Q: What does GGA-PBEsol give for K2Fr2BrCl3 (Pm)?
A: The unit cell volume is 302.9 Å³, the number of atoms in the cell is 8 and the volume per atom is 37.86 Å³.

Q: What does r²SCAN give for GaVRh2 (Fm-3m)?
A: The unit cell volume is 219.5 Å³ and the number of atoms in the cell is 16.

Q: What does HSE give for Mn3FeNi2 (P4/mmm) (remark: doubtful: it relaxed to a cell whose proportions differ from the given one's by over 8%)?
A: The unit cell volume (Z = 1) is 81.03 Å³.

Q: What does r²SCAN give for VCa5O6 (C2/m)?
A: The unit cell volume (24 atoms) is 312.2 Å³ and the volume per atom is 13.01 Å³.

Q: What does rigid-ion Morse (force field) give for GeSi3O8 (P3)?
A: The unit cell volume is 211.3 Å³ and the number of atoms in the cell is 12.

Task: estimate the r²SCAN result for TiTaRuAl5 (P4/mmm).
Answer: unit cell volume 122.1 Å³, number of atoms in the cell 8 and volume per atom 15.27 Å³

Task: estimate the rVV10 result for CrCo2Se4 (P-42m).
Answer: unit cell volume 152.2 Å³, number of atoms in the cell 7 and volume per atom 21.75 Å³

Q: What does GGA-PBEsol give for δ-Ni3Sb?
A: The unit cell volume is 99.37 Å³ and the number of atoms in the cell is 8.

Q: What does MS0 give for SnSi5CGe5 (P3m1)?
A: The unit cell volume is 244.5 Å³ and the number of formula units Z is 1.

Q: What does PET-OMat-S (machine-learned potential) give for In2CoSr (Cmcm)?
A: The unit cell volume (16 atoms) is 383.5 Å³.

Task: estimate the LAK result for La2AgInSb4 (P-4m2).
Answer: unit cell volume 240.3 Å³, number of formula units Z 1 and volume per atom 30.04 Å³

Task: estimate the GGA-PBEsol result for MoTaAs4 (P2/m).
Answer: unit cell volume 205.2 Å³, number of atoms in the cell 12 and volume per atom 17.10 Å³

Q: What does r²SCAN give for CdZnGeSe4 (I-4)?
A: The unit cell volume is 372.0 Å³ and the number of formula units Z is 2.

Q: What does r²SCAN+rVV10 give for aluminum bromide (Imm2)?
A: The unit cell volume (8 atoms) is 248.1 Å³.

Task: estimate the optB86b-vdW result for Ba4B11O20F (Cmc2_1).
Answer: unit cell volume (Z = 4) 1738 Å³

Task: estimate the vdW-DF2 result for Nb5TaAg2O16 (P1).
Answer: unit cell volume (24 atoms) 325.0 Å³